First-principles data

We ran r2SCAN + spin-orbit coupling on p-type conduction in GaIn5F8 (I-4, No. 82) and found that its Seebeck coefficient at 900 K and a carrier concentration of 1e+18 cm⁻³ is 847 μV/K, its Seebeck coefficient at 900 K and a carrier concentration of 1e+19 cm⁻³ is 649 μV/K, its Seebeck coefficient at 900 K and a carrier concentration of 1e+20 cm⁻³ is 450 μV/K and its Seebeck coefficient at 900 K and a carrier concentration of 1e+21 cm⁻³ is 252 μV/K.
When S on In's site in cubic ZnIn2S4 (Fd-3m) is calculated with r2SCAN with HSE06 band edges, the ZPL (e⁻ capture at q = +1) is 1.24 eV, the Franck-Condon shift dFC for capture of an electron by a center of charge +1 is 1.20 eV, the mean energy of the phonons coupled to electron capture by a center of charge +1 is 15 meV, the lower bound on the Huang–Rhys factor S for electron capture in charge state +1 is 80.2 and the classical electron capture barrier ΔEb (initial charge +1) is 0.00 eV.
We ran r²SCAN on AlAg2Mg2 (C2/c, No. 15) and found that its interband imaginary permittivity ε″ at 0.5 eV is 46, its interband imaginary permittivity ε″ at 0.75 eV is 27, its interband imaginary permittivity ε″ at 1 eV is 25, its interband imaginary permittivity ε″ at 1.25 eV is 24, its interband imaginary permittivity ε″ at 1.5 eV is 25 and its interband imaginary permittivity ε″ at 2 eV is 29.
We ran LDA on Ni3In2Sn (R32) and found that its electronic density of states near the Fermi level (within about 0.4 eV) is 0.512 states/eV per atom.
We ran r²SCAN on Sc2Ni2Ge (C2/c) and found that its width of the hyperbolic frequency range is 0.00 eV and its mean imaginary dielectric constant ε₂ due to interband transitions at wavelengths of 800 to 2500 nm is 39.
We ran r2SCAN+rVV10 on Sb2OSe2 (C2/m) and found that its average on-site force constant of Sb is 153 N/m, its average on-site force constant of O is 184 N/m and its average on-site force constant of Se is 92 N/m.
When MgCrV(PO4)2F2 (P-1) is calculated with r2SCAN+U, the spacing between the uppermost valence band and the next one of like spin is 0.05 eV.
When Hg5At2 (C2/m, No. 12) is calculated with r2SCAN+rVV10, the electron DOS mass mde is 0.27 m_e, the electron effective density of states (Nc) at room temperature is 3.5e+18 cm⁻³, the ΔE to next CB is 0.49 eV, the hole eff. mass is 0.52 m_e, the hole DOS effective mass is 1.3 m_e and the effective density of states for holes at room temperature is 3.8e+19 cm⁻³.
When AgSc(CO3)2 (R-3) is calculated with r2SCAN+rVV10, the theoretical density is 4.03 g/cc, the energy relative to the most stable decomposition products is -63 meV atom⁻¹ and the atomization energy per atom is 5.92 eV per atom.
When Na3Ce2PaS6 (C2/m) is calculated with r²SCAN, the saturation magnetisation μ_0M_s is 0.16 T and the spin polarization P at the Fermi energy is 96 %.
We ran r²SCAN on Ti5SnSb2 (I4/mcm) and found that its Ti 3d partial density of states at the Fermi level per eV per Ti atom is 1.28, its Sn 5s partial density of states at the Fermi level per eV per Sn atom is 0.004, its Sn 5p partial density of states at the Fermi level per eV per Sn atom is 0.076, its Sb 5s partial density of states at the Fermi level per eV per Sb atom is 0.009 and its Sb 5p partial density of states at the Fermi level per eV per Sb atom is 0.066.
We ran r²SCAN on Rh2LaAs (Cmcm, No. 63) and found that its bare Drude plasma energy is 3.10 eV, its lowest of the three principal unscreened plasma energies is 2.52 eV, its lowest-energy plasmon is 12.28 eV, its solar absorptance of an opaque sample is 47 %, its VLT (10 nm film) is 24 % and its width of the hyperbolic frequency range is 0.00 eV.
When TlRbPSe4 (P21/m, No. 11) is calculated with r2SCAN+rVV10, the Fermi-level density of states g(EF) in the presence of SOC is 0.59 per eV per atom.
We ran r²SCAN on Mg6NiIn3 (Pnnm) and found that its width of the hyperbolic frequency range is 0.00 eV and its mean imaginary dielectric constant ε₂ due to interband transitions at wavelengths of 800 to 2500 nm is 67.
We ran r²SCAN on InAu4MgSc2 (R-3m, No. 166) and found that its N(EF) is 0.42 per eV per atom.
We ran r²SCAN on Ti2AlTe4 (C2/m, No. 12) and found that its magnitude of ms(Ti) with SOC is 1.14 μ_B and its net μ_spin (SOC) is 2.76 μB per formula unit.
When the point defect Ga_i in GaN is calculated with HSE06 (remark: further charges may be stable), the 300 K emission peak width (FWHM) for capture of a VBM hole by the +2 charge state is 0.56 eV.
When In2CdF4 (I4/mmm, No. 139) is calculated with r2SCAN+rVV10, the minimum Cd–F interatomic distance is 2.34 Å and the minimum In–F interatomic distance is 2.39 Å.
We ran r²SCAN on AlTaGe (Fdd2, No. 43) and found that its bulk modulus B is 159 GPa.
When NiSiAsP2 (Cm, No. 8) is calculated with r²SCAN, the Vzz(Ni) is 2.01 ×10²¹ V/m², the asymmetry parameter of the electric field gradient at Ni is 0.17, the size of the Ni NMR quadrupolar coupling CQ is 7.87 MHz, the highest-frequency Ni NQR line is 3.95 MHz, the Vzz(Si) is -3.57 ×10²¹ V/m² and the asymmetry parameter of the electric field gradient at Si is 0.09.
We ran r²SCAN on MnNb2O6 (Pbcn) and found that its largest atomic magnetic moment is 4.11 μ_B, its saturation magnetisation μ_0M_s is 0.00 T and its energetic preference for ferromagnetism over the lowest-lying alternative ordering is -3 meV per magnetic atom.
When ZrCrAgS4 (P2/m, No. 10) is calculated with r²SCAN, the conduction-band effective mass is 0.68 m_e.
When NbLiF6 (Fm-3m, No. 225) is calculated with PBEsol, the formation energy is -3.17 eV per atom.
When Fe substituting for Si (site 3 of 3) in 6H-SiC (P63mc) (1 in 24) is calculated with r2SCAN+rVV10, the substitution energy E_sub is 3.88 eV.